compound & space group & theory & result \\
\hline
RuPtAl & Cmcm & PBEsol & unit-cell volume (12 atoms) 168.4 Å³ \\
Cd4S3Se & Pmn21 & PBEsol & unit-cell volume 410.0 Å³; number of atoms in the cell 16 \\
GeO5SrTi & P2_1/c, no. 14 & r2SCAN & unit-cell volume (Z = 4) 409.3 Å³ \\
delta-NTa & Fm-3m, no. 225 & HSE06 & unit-cell volume 84.08 Å³; number of atoms in the cell 8 \\
orthorhombic GeN2Zn & - & PBE & unit-cell volume 187.9 Å³; number of formula units Z 4; volume per atom 11.74 Å³ \\
NbRhCu & I4mm & r2SCAN & unit-cell volume (6 atoms) 87.86 Å³; volume per atom 14.64 Å³ \\
CdO3Si & Pm-3m, no. 221 & AFQMC & unit-cell volume (Z = 1) 45.73 Å³ \\
F6K2Zr & C2/c, no. 15 & r2SCAN & unit-cell volume 517.3 Å³; number of formula units Z 4; volume per atom 14.37 Å³ \\
GaN3Sc2 & P-3m1, no. 164 & PBEsol & unit-cell volume 63.32 Å³; number of formula units Z 1; volume per atom 10.55 Å³ \\
GaInN4Sc2 & Cm, no. 8 & r2SCAN & unit-cell volume 180.9 Å³; number of formula units Z 2; volume per atom 11.31 Å³ \\
CrTi8 & I4/mmm, no. 139 & PET-OMat-S (machine-learned potential) & unit-cell volume (Z = 2) 299.0 Å³ \\
Mg9Sc2Y & R-3m, no. 166 & r2SCAN & unit-cell volume (hexagonal axes, Z = 3) 867.2 Å³ \\
F6Rb3Y & Fm-3m, no. 225 & r2SCAN & unit-cell volume 875.2 Å³; number of formula units Z 4 \\
CePd2P2 & I4/mmm & r2SCAN & unit-cell volume 171.6 Å³; number of atoms in the cell 10 \\
F2LaLuSe2 & Amm2, no. 38 & HSE06 & unit-cell volume 286.7 Å³; number of atoms in the cell 12; volume per atom 23.90 Å³ \\
InGaNAs & P3m1 & r2SCAN & unit-cell volume (4 atoms) 76.20 Å³; volume per atom 19.05 Å³ \\